First-principles data

Within HSE06, the (001) surface of Tl2HgSiTe4 (I-42m) (17.5 Å film) is found to have a calculated band gap of 0.00 eV.
Within r2SCAN, Np2PuO6 (Immm, no. 71) is found to have an electron effective mass of 7.90 m_e.
Within v2-sregTM, a HfTa2NbC4(11-20) slab (R3m, no. 160) (7.9-Å-thick slab) is found to have a density of states within about 0.2 eV of the Fermi level of 0.350 states/eV per atom.
Within PBEsol, TaNbO2Br4I2 (Cm, no. 8) (remark: doubtful: it includes the strain energy of another functional's geometry) is found to have a formation energy of -1.53 eV/atom.